Calculated properties

CsMn2SnCl8 in P-3 was studied in r2SCAN+U+rVV10, where its size of the spin moment per manganese atom with spin-orbit interaction included equals 4.23 μ_B, its size of the spin moment per tin atom with spin-orbit interaction included equals 0.23 μ_B and its total spin moment (SOC included) equals 9.00 μB per formula unit. Within r2SCAN with spin–orbit coupling, AgIn2PSe2 in I-4m2 (remark: The undoped crystal's own electrons and holes change the coefficient by 10 μV/K or more up to 10¹⁹ per cm³ at 600 K and up to 10¹⁹ at 900 K, and the second set's often at heavier doping and lower temperature too. Those values, of which some even have their sign reversed, hang on the gap, and on giving electrons and holes the same relaxation time. r2SCAN usually makes a gap too narrow. HSE06 gives these bands a gap of 0.81 eV) is found to have an undoped Seebeck coefficient at room temperature of -449 μV K⁻¹, an undoped Seebeck coefficient at 600 K of -215 μV K⁻¹ and an undoped Seebeck coefficient at 900 K of -144 μV K⁻¹.